Computed values

- NiGe2O5 [R3], temperature: 300: HSE06 four-phonon scattering rate normalized to the total rate for heat-carrying phonons at room temperature (BTE at the HSE06 level) 20.9 %, HSE06 BTE mean free path Λ_50 at 50% thermal conductivity accumulation at room temperature 76.6 nm